Simulation summary

Task: estimate the r²SCAN+U result for PbCo6F14 (R-3).
Answer: unit cell volume (hexagonal axes, 63 atoms) 712.5 Å³

Q: What does DFT (PBE) give for CuNiCo2 (#187)?
A: The unit cell volume is 44.69 Å³, the number of formula units Z is 1 and the volume per atom is 11.17 Å³.

Task: estimate the DFT (PBEsol) result for Ni5Ge (#12).
Answer: unit cell volume 128.9 Å³, number of formula units Z 2 and volume per atom 10.74 Å³

Task: estimate the PET-MAD-S 1.6 (machine-learned potential) result for AlLaSi2 (#164).
Answer: unit cell volume 174.4 Å³ and number of atoms in the cell 8